Compound & Symmetry & Theory & Effective mass of holes in the a–b plane [m0] & m*$_h$,∥c [m0] \\
\hline
hexagonal Sr$_3$Ba$_3$As$_2$P$_4$ & #189 & r2SCAN+rVV10 & 1.5 & 0.51 \\